compound; symmetry; theory; result; experiment
Ni2Si; P-62m; r2SCAN meta-GGA; "shear modulus G 78 GPa; modulus of elasticity in tension 210 GPa"; Ni2Si (Pnma): Young's modulus = 160.88 GPa
B3FeMo3; Cmcm, No. 63; r2SCAN meta-GGA; "shear modulus G 189 GPa; modulus of elasticity in tension 468 GPa; negative ratio of transverse to axial strain 0.24; mass density 8.64 g/cc; bulk modulus 300 GPa; universal anisotropy factor A_U 0.17"; -
AlGa2Pt2; P-3m1, No. 164; r2SCAN meta-GGA; "shear modulus G 60.1 GPa; modulus of elasticity in tension 160 GPa; negative ratio of transverse to axial strain 0.33; mass density 11.4 g/cc; bulk modulus 161 GPa; universal anisotropy factor A_U 0.17"; -
SeSi2TeZr2; P4mm, No. 99; r2SCAN meta-GGA; "shear modulus G 47.0 GPa; modulus of elasticity in tension 109 GPa; negative ratio of transverse to axial strain 0.15; mass density 5.85 g/cc; bulk modulus 32.6 GPa; universal anisotropy factor A_U 4.2"; -
CH7CuN9; C2/c, No. 15; r²SCAN+rVV10; "shear modulus G 13.3 GPa; modulus of elasticity in tension 34.7 GPa; negative ratio of transverse to axial strain 0.31; mass density 2.16 g/cc; bulk modulus 23.9 GPa; universal anisotropy factor A_U 3.7"; -
Cr3Ga2Mo3; R32, No. 155; r2SCAN meta-GGA; "shear modulus G 112 GPa; modulus of elasticity in tension 274 GPa; negative ratio of transverse to axial strain 0.22; mass density 8.75 g/cc; bulk modulus 164 GPa; universal anisotropy factor A_U 0.12"; -
C9H9Br2CuN2; C2/m, No. 12; r²SCAN+rVV10; "shear modulus G 6.6 GPa; modulus of elasticity in tension 17.4 GPa; negative ratio of transverse to axial strain 0.32; mass density 2.39 g/cc; bulk modulus 15.8 GPa; universal anisotropy factor A_U 4.1"; -
TaNbN2; P-6m2; r2SCAN meta-GGA; "shear modulus G 244 GPa; modulus of elasticity in tension 593 GPa"; -